DFT (r2SCAN) run on tetragonal Ge2Si (P-42m, #111) finished: incompressibility = 80 GPa
PET-OMat-S (machine-learned potential) run on orthorhombic Sr2GeS4 (Fddd, #70) finished: Hill shear modulus = 21.06 GPa, Hill-averaged Young's modulus = 52.97 GPa, frequency of the highest optical mode at Γ in the computed cell = 377.6 cm-1, Hill-averaged Poisson ratio = 0.258, polycrystalline longitudinal sound velocity = 4.536 km s⁻¹, v_t (polycrystal) = 2.592 km s⁻¹
r²SCAN+rVV10 run on orthorhombic K2Zn3GeP4 (C222, #21) finished: density ρ = 3.63 g cm⁻³, cohesion energy = 2.91 eV per atom
DFT (r2SCAN) run on Ba3Au2Sn7 (Cmmm) finished: calculated E_gap = 0.00 eV
DFT (r2SCAN) run on triclinic HgSc(CO3)2 (P-1, #2) finished: elastic constant C44 = 17.3 GPa, elastic constant C55 = 41.2 GPa, elastic constant C66 = 34.1 GPa, elastic constant C14 = 0.7 GPa, elastic constant C15 = 13.7 GPa, elastic constant C16 = 18.5 GPa
DFT (r2SCAN) run on orthorhombic Sc3SiC3 (Cmcm, #63) finished: elastic constant C44 = 88.2 GPa, elastic constant C55 = 80.5 GPa, elastic constant C66 = 99.4 GPa
DFT (r2SCAN) run on Zr3TaSi2 (Fmm2) finished: V_zz(Ta) = -4.71 ×10²¹ V/m², EFG asymmetry parameter η at the Ta site = 0.58, magnitude of e²qQ/h at the Ta site = 361 MHz, highest zero-field quadrupole resonance frequency of the Ta nuclei = 74.7 MHz, V_zz(Si) = 4.46 ×10²¹ V/m², EFG asymmetry parameter η at the Si site = 0.01
r²SCAN+U+rVV10 run on monoclinic LiMnBr3 (P2_1/m, #11) finished: m_h* at 7° from [101] = 1.3 m_0, m_h* along b = 3.0 m_0, m_h* at 25° from [10−1] = 7.1 m_0